Simulation summary

DFT (r2SCAN) predicts that Al4ZrC4 in P-3m1 has a per cent change in a-axis length for a unit-cell volume change of 1 per cent of 0.32 and a percent expansion of the c axis for 1% volume expansion of 0.35. r²SCAN with HSE06 band edges predicts that a Mo-on-Mg antisite in MoMgBa2O6 in Fm-3m (remark: further charges may be stable) has an emission linewidth at room temperature for hole capture by the +3 charge state of 0.69 eV. r²SCAN+rVV10 gives CrGeTe4 in Imma a size of the spin moment per chromium atom with spin-orbit interaction included of 2.89 Bohr magnetons, a size of the spin moment per tellurium atom with spin-orbit interaction included of 0.13 Bohr magnetons and a total spin magnetic moment with spin-orbit coupling of 2.31 μB per formula unit. vdW-DF3-opt2 gives Bi2Cu3KRb2 in R-3m (remark: doubtful) a m_e* of 0.42 mₑ. DFT (r2SCAN) gives GaSr2Ba in I4/mmm a shear modulus G of 11.0 GPa, an elastic modulus of 26.9 GPa, a Poisson's coefficient ν of 0.23, a ρ_calc of 3.58 g cm⁻³, a K of 16.4 GPa and a universal anisotropy of 0.21. r²SCAN+rVV10 predicts that Fm-3m Ir(100) on I4/mmm Ba2PbO4(001) has a shortest nearest-neighbour distance across the interface of 2.04 Å and an interface dipole Δ of 3.53 eV. DFT (r2SCAN) predicts that In9Y2La in P4/mmm has an In 5s orbital occupancy per atom of 1.1, a band center ε_5s − E_F of occupied In states of -5.35 eV, an In 5p orbital occupancy per atom of 1.9 and a band center ε_5p − E_F of occupied In states of -2.90 eV. AM05 gives Zn3AuPt2 in P4/mmm (at 3 GPa) an average volume per atom of 14.2 Å³ per atom. hybrid DFT (HSE06) gives a W-on-Hf substitution next to a Si-on-Hf substitution in monoclinic hafnia (remark: shallow levels aren't counted) an upper limit of the stable charge-state range of 3 e and a minimum stable charge of -4 e. DFT (r2SCAN) predicts that ScAgBaSeS2 in Cmcm has a position of the strongest infrared absorption band of 114 1/cm, a band strength A of the most intense IR absorption of 1043 km/mol, a total integrated IR intensity of 2687 km/mol and an ω_LO,max of 309 1/cm. DFT (r2SCAN) predicts that Ru2NiV3 in Cmmm has an average volume per atom of 13.0 Å³ per atom. a learned potential predicts that amorphous SiTiMgON (32 at.% Si, 3 at.% Ti, 2.6 at.% Mg, 41.8 at.% O and 20.6 at.% N) has a volumetric mass density of 2.669 g cm⁻³, an atomic density of 77.882 atoms/nm³ and a coordination number averaged over all cations of 4.105. DFT (r2SCAN) gives PuCa2KO6 in R3 a total magnetic moment per atom of 0.10 Bohr magnetons per atom. hybrid DFT (HSE06) predicts that Au4Ti in Pnma (-0.75% biaxial strain in the (001) plane) has a calculated E_g of 0.00 eV. hybrid DFT (HSE06) predicts that Eu2PdCuP2 in P-6m2 (on the lattice of Ca2PdCuP2) has a total magnetic moment per atom of 2.30 Bohr magnetons per atom. r²SCAN with HSE06 band edges predicts that a N-on-O substitution in TaCsB2O6 in Pmn21 (site 2a at 0 0.48 0.74, in the growth that favours it most) has a formation energy in the +1 charge state with the Fermi level at the valence band maximum of 1.69 eV, a formation energy in the 0 charge state with the Fermi level at the valence band maximum of 2.44 eV and a formation energy in the -1 charge state with the Fermi level at the valence band maximum of 4.93 eV.